SrCa2HgF8 (Pmmm) was studied in DFT-r2SCAN, where its average Bader charge of Sr equals 1.71 e, its average Bader charge of Ca equals 1.70 e, its average Bader charge of Hg equals 1.36 e and its average Bader charge of F equals -0.81 e.